First-principles data

With r2SCAN+SOC, we obtain for CaLa2HfO6 [R3] a spin splitting of the valence band of 9 meV, a conduction-band spin splitting Δc of 0.00 meV and a k-linear conduction-band spin-splitting coefficient of 0.05 eV Å.